[r²SCAN] non-crystalline 47BaO·20.5Al2O3·32.5SiO2 (remark: a learned potential made the glass): εs = 9.656
[GGA-PBEsol] HfMn2AsP (P4/mmm), 1:1 superlattice: average DOS within approximately ±0.4 eV of the Fermi level = 0.844 states/eV per atom
[r2SCAN with HSE06 band edges] largely disordered BaNi on amorphous HfSiO4 with 4.5 O/nm² between them (remark: a learned potential made the glass; doubtful): p-SBH = 5.177 eV
[r²SCAN] strontium ruthenium oxide Sr7Ru4O19 (C2/m): single-crystal elastic constant C44 = 49.5 GPa, single-crystal elastic constant C55 = 65.5 GPa, single-crystal elastic constant C66 = 36.3 GPa, single-crystal elastic constant C15 = -2.2 GPa, single-crystal elastic constant C25 = -5.6 GPa, single-crystal elastic constant C35 = 4.2 GPa